Computed values

1. orthorhombic Ni₃Sc₃Y₂ (#56): DFT-r2SCAN (remark: the magnetic order is undecided) magnetization M 0.1 μB per atom
2. GeO(SeO3) (Pnma): r²SCAN+D4 magnetization M 0.0 μB per atom
3. trigonal GaZnN₂ (#164): DFT-r2SCAN magnetization M 0.0 μB per atom
4. AgCuNi2O4 (P-6m2): optB88-vdW magnetization M 0.2 μB per atom